Computed values

Crystal & Space group & Functional & Volume-specific absorption cross-section σ$_{abs}$/V of a small sphere in H₂O (400–700 nm) [μm²/μm³] & Volume-specific absorption cross-section σ$_{abs}$/V of a small sphere in H₂O (700–1350 nm) [μm²/μm³] \\
\hline
monoclinic Zr$_6$C$_3$ON$_2$ & C2/m & r2SCAN & 32 & 5.4 \\
orthorhombic Ir$_5$PtAl$_6$ intermetallic & Cmmm & r2SCAN & 19 & 6.4 \\
tetragonal rubidium cobalt osmium phosphide RbCoOsP$_2$ & I-4m2 & r2SCAN & 17 & 3.8 \\
orthorhombic lanthanum palladium germanide LaPd$_4$Ge & Cmmm & r2SCAN & 20 & 4.8 \\
Ca4MgAg5 & P4/mmm & r2SCAN & 41 & 5.0 \\
tetragonal calcium rhodium silicide CaRh$_2$Si$_2$ & I4/mmm & r2SCAN & 21 & 5.8 \\